First-principles data

With TASK, we obtain for GaS (R$\bar{3}$m, #166) a hole mass (harmonic mean over directions) of 0.638 m_e.

Calculations on Mg$_5$VO$_6$ (C2/m, #12) with r²SCAN+rVV10 (remark: doubtful) yield a hole mass (harmonic mean over directions) of 5.413 m_e.

With DFT-r2SCAN, we obtain for Cu2POF5 (Imm2) (remark: doubtful: it relaxed to a cell whose proportions differ from the given one's by over 8%) a hole mass (harmonic mean over directions) of 7.771 m_e.

With TM, we obtain for SnPt4S10 (C2/m) (remark: doubtful) a hole mass (harmonic mean over directions) of 1.164 m_e.

With PBEsol+D3(BJ), we obtain for Li$_2$ZnCdIn$_2$Se$_6$ (P1, #1) a hole mass (harmonic mean over directions) of 0.392 m_e.

Calculations on Cs$_2$Te$_3$ (Cmc2$_1$, #36) (-2% uniaxial strain along [100]) with AM05 yield a hole mass (harmonic mean over directions) of 1.102 m_e.

With vdW-DF3-opt2, we obtain for GaBAl4N6 (Cm) a hole mass (harmonic mean over directions) of 0.642 m_e.

Calculations on Ga$_3$Se$_2$S (P3m1, #156) (-1.5% biaxial strain in the (0001) plane) with rev-vdW-DF2 yield a hole mass (harmonic mean over directions) of 0.294 m_e, an energy relative to the unstrained cell of 4.208 meV/atom and a mean in-plane stress, positive in tension of -1.818 GPa.

With mBEEF, we obtain for CaAl$_2$S$_4$ (I4/m, #87) (remark: doubtful) a hole mass (harmonic mean over directions) of 1.428 m_e.

With DFT-r2SCAN, we obtain for Pb$_5$SnS$_3$Te$_3$ (P3m1, #156) (+2.4% uniaxial strain along [0001]) a hole mass (harmonic mean over directions) of 0.320 m_e, an energy relative to the unstrained cell of 1.788 meV/atom and a uniaxial stress, positive in tension of 0.808 GPa.

With rVV10, we obtain for ordered Si$_{0.5}$Ge$_{0.5}$S$_2$ (P2$_1$, #4) (remark: doubtful) a hole mass (harmonic mean over directions) of 1.530 m_e.

With DFT-r2SCAN, we obtain for YGaV$_2$O$_8$ (I$\bar{4}$, #82) a hole mass (harmonic mean over directions) of 1.828 m_e.

With DFT-r2SCAN, we obtain for Al$_3$BAs$_4$ (R3m, #160) a hole mass (harmonic mean over directions) of 0.212 m_e.

With DFT-r2SCAN, we obtain for ordered K$_2$S$_{0.5}$Se$_{0.5}$ (R$\bar{3}$m, #166) (remark: doubtful) a hole mass (harmonic mean over directions) of 3.321 m_e.

With DFT (LDA), we obtain for KSnBr$_3$ (Cmcm, #63) a hole mass (harmonic mean over directions) of 0.558 m_e.

Calculations on Ca$_2$ScTaO$_6$ (Fm$\bar{3}$m, #225) with DFT-PBEsol (remark: doubtful) yield a hole mass (harmonic mean over directions) of 1.250 m_e.